Calculated properties

compound, symmetry, method, result
RhSnTe, P21/c, r²SCAN, "Te rms displacement from equilibrium along a, ⟨u_a²⟩^(1/2), at 298 K 0.072 angstrom; rms displacement of Te along the b axis at 298 K 0.069 angstrom; rms displacement of Te along c at 298 K 0.073 angstrom"
Sr2PdIrO6, C2/m, r²SCAN, "Sr rms displacement from equilibrium along a, ⟨u_a²⟩^(1/2), at 298 K 0.097 angstrom; rms displacement of Sr along the b axis at 298 K 0.092 angstrom; rms displacement of Sr along c at 298 K 0.083 angstrom; Pd rms displacement from equilibrium along a, ⟨u_a²⟩^(1/2), at 298 K 0.077 angstrom; rms displacement of Pd along the b axis at 298 K 0.059 angstrom; rms displacement of Pd along c at 298 K 0.064 angstrom"
FeC6H2O4N2·2H2O, P-1, r2SCAN+rVV10, "H rms displacement from equilibrium along a, ⟨u_a²⟩^(1/2), at 298 K 0.183 angstrom; rms displacement of H along the b axis at 298 K 0.169 angstrom; rms displacement of H along c at 298 K 0.162 angstrom"
Sc2TiO5, Cmc21, r²SCAN, "Sc rms displacement from equilibrium along a, ⟨u_a²⟩^(1/2), at 298 K 0.063 angstrom; rms displacement of Sc along the b axis at 298 K 0.064 angstrom; rms displacement of Sc along c at 298 K 0.064 angstrom; Ti rms displacement from equilibrium along a, ⟨u_a²⟩^(1/2), at 298 K 0.069 angstrom; rms displacement of Ti along the b axis at 298 K 0.059 angstrom; rms displacement of Ti along c at 298 K 0.063 angstrom"
NiCr2O4, Ima2, r2SCAN+U, "Ni rms displacement from equilibrium along a, ⟨u_a²⟩^(1/2), at 298 K 0.068 angstrom; rms displacement of Ni along the b axis at 298 K 0.073 angstrom; rms displacement of Ni along c at 298 K 0.067 angstrom; Cr rms displacement from equilibrium along a, ⟨u_a²⟩^(1/2), at 298 K 0.060 angstrom; rms displacement of Cr along the b axis at 298 K 0.060 angstrom; rms displacement of Cr along c at 298 K 0.058 angstrom"
SrZn5, P6/mmm, r²SCAN, rms displacement of Sr along c at 298 K 0.101 angstrom; rms vibrational amplitude of strontium in a direction perpendicular to c at 298 K 0.094 angstrom; rms displacement of Zn along c at 298 K 0.093 angstrom; rms vibrational amplitude of zinc in a direction perpendicular to c at 298 K 0.115 angstrom
BaGeN2, Cmce, r²SCAN, "Ba rms displacement from equilibrium along a, ⟨u_a²⟩^(1/2), at 298 K 0.100 angstrom; rms displacement of Ba along the b axis at 298 K 0.095 angstrom; rms displacement of Ba along c at 298 K 0.086 angstrom; Ge rms displacement from equilibrium along a, ⟨u_a²⟩^(1/2), at 298 K 0.072 angstrom; rms displacement of Ge along the b axis at 298 K 0.078 angstrom; rms displacement of Ge along c at 298 K 0.070 angstrom"
NaYP2O7, P21, r²SCAN, "P rms displacement from equilibrium along a, ⟨u_a²⟩^(1/2), at 298 K 0.080 angstrom; rms displacement of P along the b axis at 298 K 0.090 angstrom; rms displacement of P along c at 298 K 0.094 angstrom; O rms displacement from equilibrium along a, ⟨u_a²⟩^(1/2), at 298 K 0.109 angstrom; rms displacement of O along the b axis at 298 K 0.128 angstrom; rms displacement of O along c at 298 K 0.124 angstrom"